First-principles data

With r²SCAN+rVV10 shifted to the HSE06 gap, we obtain for tetragonal CsPb2Cl5 an ordinary refractive index at 589 nm of 2.09 and a refractive index nc at 589 nm of 2.01.
With r²SCAN+rVV10 shifted to the HSE06 gap, we obtain for Ca2GeSe4 in Ama2 a refractive index at 589 nm for light polarized along a of 2.62, a refractive index at 589 nm for light polarized along b of 2.60 and a refractive index nc at 589 nm of 2.69.
Calculations on triclinic H1 K1 O10 P3 Sm1 in P-1, No. 2 with r²SCAN shifted to the HSE06 gap yield an index of refraction at 589 nm along a principal axis tilted 56° from b of 1.60, a refractive index at 589 nm in a direction 23° from the a axis of 1.61 and an index of refraction at 589 nm along a principal axis tilted 36° from b of 1.62.
Calculations on monoclinic Ag1 Br8 K4 Rb3 in C2/m, No. 12 with r²SCAN+rVV10 shifted to the HSE06 gap yield a n(589 nm) nearly ⊥ bc of 1.68, a refractive index at 589 nm for light polarized along b of 1.69 and a n (λ = 589 nm, E at 6° to c) of 1.69.
Calculations on monoclinic C18H16BNO4 in Cc, No. 9 with r²SCAN+rVV10 shifted to the HSE06 gap yield a refractive index at 589 nm in a direction 31° from the a axis of 1.67, a refractive index at 589 nm for light polarized along b of 1.85 and a n (λ = 589 nm, E at 30° to c) of 1.91.
With r²SCAN shifted to the HSE06 gap, we obtain for monoclinic I1 O6 Rb5 in C2/m, No. 12 a refractive index at 589 nm for light polarized along a of 1.71, a refractive index at 589 nm for light polarized along b of 1.72 and a refractive index along c* at a wavelength of 589 nm of 1.73.
Calculations on tetragonal Cl4 Co1 Cu1 Tl1 in I-4, No. 82 with r²SCAN+U+rVV10 shifted to the HSE06 gap yield an ordinary refractive index at 589 nm of 1.99 and a refractive index nc at 589 nm of 1.87.
Calculations on monoclinic Al4 Ba1 Te7 in Pc, No. 7 with r²SCAN+rVV10 shifted to the HSE06 gap yield a refractive index at 589 nm for light polarized along b of 2.87, a RI at 589 nm (close to the ab-plane normal) of 2.89 and a refractive index at 589 nm in a direction 3° from the a axis of 2.92.
Calculations on monoclinic KCmGeS4 in P21, No. 4 with r²SCAN+rVV10 shifted to the HSE06 gap yield a RI at 589 nm (close to the ab-plane normal) of 2.27, a refractive index at 589 nm for light polarized along b of 2.34 and a refractive index at 589 nm in a direction 4° from the a axis of 2.40.
With r²SCAN+rVV10 shifted to the HSE06 gap, we obtain for triclinic C12H28O4P2PtS4 in P-1, No. 2 an index of refraction at 589 nm along a principal axis tilted 33° from b of 1.67, a refractive index at 589 nm in a direction 25° from the a axis of 1.80 and a n (λ = 589 nm, E at 37° to c) of 1.87.
Calculations on orthorhombic Ba2 Np1 O5 Rb1 in Immm, No. 71 with r²SCAN shifted to the HSE06 gap yield a refractive index at 589 nm for light polarized along a of 1.88, a refractive index at 589 nm for light polarized along b of 1.89 and a refractive index nc at 589 nm of 1.97.
With r²SCAN shifted to the HSE06 gap + spin-orbit coupling, we obtain for CuInZrTe3 in P21/m a RI at 589 nm (close to the ab-plane normal) of 4.36, a refractive index at 589 nm for light polarized along b of 4.06 and a refractive index at 589 nm in a direction 4° from the a axis of 4.26.
Calculations on tetragonal Au2 F12 Mg1 in P-4m2, No. 115 with r²SCAN+rVV10 shifted to the HSE06 gap yield an ordinary refractive index at 589 nm of 1.85 and a refractive index nc at 589 nm of 1.79.
Calculations on monoclinic Ce1 N4 Pu1 Sr2 in P2/m, No. 10 with r²SCAN shifted to the HSE06 gap yield a refractive index nc at 589 nm of 2.82, an index of refraction for 589 nm light polarized perpendicular to the bc-plane of 3.19 and a refractive index at 589 nm for light polarized along b of 4.04.
With r²SCAN shifted to the HSE06 gap, we obtain for orthorhombic Nb8 O14 Sr1 in Pbam, No. 55 a refractive index at 589 nm for light polarized along a of 3.20, a refractive index at 589 nm for light polarized along b of 3.08 and a refractive index nc at 589 nm of 3.35.
Calculations on trigonal Fr1 O8 Sb1 V2 in P-3, No. 147 with r²SCAN shifted to the HSE06 gap yield an ordinary refractive index at 589 nm of 1.85 and a refractive index nc at 589 nm of 1.94.